Simulation summary

| compound | symmetry | theory | remark | result |
|---|---|---|---|---|
| monoclinic BaCaMn4P4 (barium calcium manganese phosphide) | Pm | r2SCAN meta-GGA | doubtful | unit cell volume 197.7 Å³; number of formula units Z 1 |
| tetragonal Rh3P2 (rhodium phosphide) | P-4m2 | r2SCAN meta-GGA | - | unit cell volume 69.40 Å³; number of atoms in the cell 5; volume per atom 13.88 Å³ |
| trigonal TaV2C3 (tantalum vanadium carbide) | P-3m1 | r2SCAN meta-GGA | - | unit cell volume (6 atoms) 58.38 Å³ |
| tetragonal Ir-Cu-Al compound IrCuAl | I4mm | DFT (PBEsol) | - | unit cell volume (6 atoms) 77.67 Å³ |
| monoclinic W3Se5Te | Cm | PET-OMat-S+D3(BJ) (machine-learned potential) | - | unit cell volume (18 atoms) 376.6 Å³ |
| TaWMo2S8 | Pmm2 | GFN1-xTB (tight binding) | - | unit cell volume (Z = 1) 206.2 Å³ |
| hexagonal Yb-Hg compound YbHg2 | P6/mmm | r2SCAN meta-GGA | - | cell volume 73.20 Å³; number of formula units Z 1; volume per atom 24.40 Å³ |
| Rb2Co2Si2O7 | P-31m | PBE+U | - | volume of the unit cell (13 atoms) 159.4 Å³ |
| monoclinic Rh2O3 (rhodium oxide) | C2/m | r2SCAN meta-GGA | - | conventional cell volume (40 atoms) 470.8 Å³; volume per atom 11.77 Å³ |
| orthorhombic Ru-Co compound Ru3Co5 | Cmmm | DFT (PBEsol) | - | unit cell volume (Z = 2) 181.3 Å³ |
| tetragonal LiCaAs (lithium calcium arsenide) | P4/nmm | WC | - | volume of the conventional unit cell (Z = 2) 165.2 Å³ |
| monoclinic CaWO4 (calcium tungsten oxide) | C2/m | r2SCAN meta-GGA | - | cell volume V 806.9 Å³; number of formula units Z 8 |
| tetragonal Ba2IrRhNb2F2 | P-4m2 | PET-MAD-S 1.6 (machine-learned potential) | - | volume of the unit cell (8 atoms) 196.3 Å³; volume per atom 24.54 Å³ |
| Na3TeO3F3 | R3 | DFT (PBEsol) | - | unit-cell volume (hexagonal axes, 30 atoms) 407.3 Å³ |
| HfZrNi2Sn2 | P-4m2 | DFT-LDA | - | volume of the conventional unit cell 108.3 Å³; number of formula units Z 1 |
| tetragonal ordered Zn2BiI0.5Br0.5 | I-4 | r2SCAN meta-GGA | - | volume of the unit cell (16 atoms) 500.5 Å³; volume per atom 31.28 Å³ |
| Li4CoN2 | Immm | DFT (PBEsol) | - | volume of the conventional unit cell (14 atoms) 164.7 Å³ |
| CaPbHfTiO6 | Pm | DFT (PBEsol) | - | cell volume (Z = 1) 130.1 Å³ |
| BaZn2Sn2 | I4/mmm | r2SCAN meta-GGA | - | conventional cell volume 259.9 Å³; number of atoms in the cell 10; volume per atom 25.99 Å³ |
| trigonal PdZnSb2 (palladium zinc antimonide) | P-3m1 | HISS | - | unit cell volume (Z = 1) 85.42 Å³ |
| orthorhombic Ni-Au-Sn compound Ni2AuSn | Cmcm | PET-MAD-S 1.6 (machine-learned potential) | - | volume of the conventional unit cell (Z = 4) 231.4 Å³ |
| orthorhombic SnGe3O8 | Immm | DFT (PBE) | - | unit-cell volume 251.5 Å³; number of formula units Z 2 |
| monoclinic benzene (C6H6) | P2_1/c | rVV10 | - | unit cell volume 220.5 Å³; number of formula units Z 2 |
| trigonal AgAlTe2 (silver aluminum telluride) | P3m1 | MACE-MPA-0+D3(BJ) (machine-learned potential) | - | unit cell volume 105.4 Å³; number of formula units Z 1 |